{"formula": "AlAgO2", "sg": "I-42d", "xc": "r2SCAN", "energy separation ΔE to the next valence band [eV]": 0.08}
{"formula": "SrCd2As2", "sg": "P-3m1", "xc": "r2SCAN+rVV10", "energy separation ΔE to the next valence band [eV]": 0.00}
{"formula": "C11H16ClNO2", "sg": "P-1", "xc": "r2SCAN+rVV10", "energy separation ΔE to the next valence band [eV]": 0.01}
{"formula": "RbNa2PO4", "sg": "I-42m", "xc": "r2SCAN", "energy separation ΔE to the next valence band [eV]": 0.00}
{"formula": "Al6Ca4PoO12", "sg": "I-43m", "xc": "r2SCAN", "energy separation ΔE to the next valence band [eV]": 0.00}
{"formula": "AgBF4", "sg": "Cmcm", "xc": "r2SCAN", "energy separation ΔE to the next valence band [eV]": 0.00}
{"formula": "InNa3Rb2O4", "sg": "Pnnm", "xc": "r2SCAN", "energy separation ΔE to the next valence band [eV]": 0.00}
{"formula": "ZrSc2Cs2Te6", "sg": "C2/m", "xc": "r2SCAN+rVV10", "energy separation ΔE to the next valence band [eV]": 0.00}